Calculated properties

DFT-PBE run on SnGeO₄ [I4̄m2] finished: unit cell volume = 150.9 Å³, number of atoms in the cell = 12
MACE-MPA-0 (machine-learned potential) run on KBaBiI₆ [P312] finished: unit cell volume (Z = 1) = 479.4 Å³
MACE-MPA-0+D3(BJ) (machine-learned potential) run on InO [I4/mmm] finished: unit cell volume = 148.9 Å³, number of formula units Z = 4
r2SCAN+rVV10 run on PbTaCSn [R3m] finished: unit cell volume (hexagonal axes) = 268.1 Å³, number of formula units Z = 3
hybrid DFT (HSE06) run on Nb₂V₂C₃N [R3̄m] finished: unit cell volume (hexagonal axes, 24 atoms) = 234.7 Å³
DFT (LDA) run on gamma-MoC [P-6m2] finished: unit cell volume (Z = 1) = 20.14 Å³
GFN1-xTB (tight binding) run on InGa₂Al₃P₃As₃ [Cm] finished: unit cell volume (Z = 2) = 541.6 Å³
DFT (r2SCAN) run on AgInZrSe₂S₂ [Imma] finished: unit cell volume (Z = 4) = 678.7 Å³
DFT (r2SCAN) run on CrCuAl [P4/nmm] finished: unit cell volume = 76.62 Å³, number of formula units Z = 2
SevenNet-l3i5+D3(BJ) (machine-learned potential) run on Sn₃SiO₈ [C2/m] finished: unit cell volume = 267.4 Å³, number of formula units Z = 2, volume per atom = 11.14 Å³
DFT (r2SCAN) run on Ca₈Ga₂Al [Immm] finished: unit cell volume = 670.8 Å³, number of atoms in the cell = 22
MACE-MPA-0 (machine-learned potential) run on La2FeAlO6 [P4/mmm] finished: unit cell volume = 116.7 Å³, number of formula units Z = 1
N12 run on CoSb2-type IrN₂ finished: unit cell volume = 108.0 Å³, number of formula units Z = 4
DFT (r2SCAN) run on Ta₃VO₁₀ [Amm2] finished: unit cell volume = 457.7 Å³, number of formula units Z = 2
DFT-PBE run on wurtzite InAs [P6₃mc] finished: unit cell volume = 117.6 Å³, number of formula units Z = 2
r2SCAN+U run on Cs₃NiO₂(O₂)₂ [C2] finished: unit cell volume (Z = 4) = 994.0 Å³
r2SCAN+rVV10+SOC run on Ba₂Ag₄InPb₃ [P4̄m2] finished: unit cell volume = 274.4 Å³, number of atoms in the cell = 10
PET-OMAD-S+D3(BJ) (machine-learned potential) run on trigonal Te [P3121] (remark: doubtful: this method may have relaxed the cell to another structure than the given one) finished: unit cell volume = 89.11 Å³, number of atoms in the cell = 3
DFT (LDA) run on SrCaSSe [R3m] finished: unit cell volume (hexagonal axes, 12 atoms) = 303.3 Å³
LAK run on TaTi₃C₂Ge₂ [Pmm2] finished: unit cell volume = 117.5 Å³, number of formula units Z = 1
PET-OMAD-S (machine-learned potential) run on Rb₃KZn₂Pb₂ [Pm] finished: unit cell volume = 311.0 Å³, number of formula units Z = 1
DFT (r2SCAN) run on NaInS2 [R-3m] finished: unit cell volume (hexagonal axes, 12 atoms) = 251.1 Å³
PET-OMat-S (machine-learned potential) run on Ba₂MnSe₄ [Fmmm] (remark: not the ground state) finished: unit cell volume (28 atoms) = 811.5 Å³, volume per atom = 28.98 Å³
DFT-PBEsol run on Be₂SeTe [I4̄2d] finished: unit cell volume = 309.1 Å³, number of atoms in the cell = 16, volume per atom = 19.32 Å³
DFT (r2SCAN) run on La₂Fe₃Sn₅ [Pmma] finished: unit cell volume (80 atoms) = 1880 Å³
DFT (r2SCAN) run on LaNi2Sn [Pmma] finished: unit cell volume = 158.2 Å³, number of atoms in the cell = 8
r2SCAN+rVV10 run on RbAg₃Br₄ [I4̄2m] finished: unit cell volume = 456.6 Å³, number of formula units Z = 2
PET-MAD-S 1.6 (machine-learned potential) run on Ba₄CaF₁₀ [I4/m] finished: unit cell volume (30 atoms) = 552.2 Å³
PET-MAD-S 1.6 (machine-learned potential) run on hexagonal La2O3 [P-3m1] finished: unit cell volume (5 atoms) = 81.51 Å³
DFT (r2SCAN) run on Sr₄BiO(PO₄)₃ [P2₁/m] finished: unit cell volume (42 atoms) = 596.0 Å³, volume per atom = 14.19 Å³
HSEsol run on SiPN [Pnma] finished: unit cell volume = 165.5 Å³, number of formula units Z = 4, volume per atom = 13.79 Å³
r2SCAN+rVV10 run on Bi4As2S3 [P-3m1] finished: unit cell volume (9 atoms) = 237.4 Å³